Computed values

formula & symmetry & method & result \\
\hline
MgLi2In & Fm-3m & GGA-PBEsol & volume of the unit cell 291.2 Å³; number of formula units Z 4 \\
Rh4CuAl3 & Pmmm & PET-OMAD-S (machine-learned potential) & volume of the unit cell 103.5 Å³; number of formula units Z 1; volume per atom 12.93 Å³ \\
C17H14O4 & P-1 & r²SCAN+rVV10 & volume of the unit cell (70 atoms) 611.8 Å³ \\
SrNb2O5 & P2/m & r²SCAN+rVV10 & volume of the unit cell (64 atoms) 839.7 Å³ \\